Within LDA, YZrF6 [Fm-3m] is found to have a volume of the conventional unit cell (Z = 4) of 591.9 Å³ and a volume per atom of 18.50 Å³.

TaNb2Mo5 [I4/mmm] was studied in GGA-PBEsol, where its unit cell volume (Z = 2) equals 257.3 Å³.

Within PET-OMat-S (machine-learned potential), WTi5Al2 [P-4m2] is found to have a unit-cell volume of 130.9 Å³ and a number of formula units Z of 1.

Within r²SCAN, SrCaZn4 [Imm2] is found to have a unit cell volume of 264.1 Å³ and a number of formula units Z of 2.